Calculated properties

Formula	Space group	System	Method	Result
Mg2Sn4Te2SSe3	Cm	-	DFT-PBEsol	lowest optical phonon frequency at Γ (imaginary shown as negative) 32.39 cm^-1
MgTi4(PO4)6	R-3	at 300 K	DFT-r2SCAN	κ_lat (a axis) 3.3 W/m·K; κL,b 3.3 W/m·K; κ_lat (c axis) 2.5 W/m·K